Simulation summary

Crystal & Symmetry & Theory & Remark & Result \\
\hline
AgCdGaTe$_{3}$ & I$\bar{4}$2d & DFT-r2SCAN & - & total spin moment 0.00 μB/formula unit \\
ZnMnS$_{2}$ & P3m1 & r2SCAN+U & - & total magnetic moment 0.00 μB per formula unit \\
Zn$_{24}$PaV$_{15}$O$_{64}$ & Cm & DFT-r2SCAN & - & magnetic moment 0.00 μB per formula unit \\
Sr$_{2}$ZrRuO$_{6}$ & P4/mmm & DFT-HSE06 & not the ground state & net moment per formula unit 2.08 μB \\
Ir$_{2}$GeSi & P2$_{1}$/m & DFT-PBEsol & - & magnetic moment 0.00 μB per formula unit \\
NiZn$_{4}$ & I4/m & DFT-r2SCAN & - & total magnetic moment 0.00 μB/formula unit \\
tetragonal Mn2B & I4/mcm & DFT-r2SCAN & - & total spin moment per formula unit 0.07 μB \\
LiHfS$_{2}$ & P6$_{3}$/mmc & rev-vdW-DF2 & - & magnetic moment 0.00 μB/formula unit \\
CrTiHfN3 & P3m1 & DFT-r2SCAN & not the ground state & total spin moment 1.98 μB/formula unit \\
potassium ditelluride (K$_{2}$Te$_{2}$) & P6$_{3}$/mmc & DFT-r2SCAN & - & net magnetic moment 0.00 μB per formula unit \\
CrMnSb$_{2}$O$_{8}$ & Cmmm & DFT-PBEsol & not the ground state & net moment 6.61 μB/formula unit \\
MnZn$_{3}$ & P6$_{3}$/mmc & vdW-DF & - & net magnetic moment per formula unit 3.23 μB \\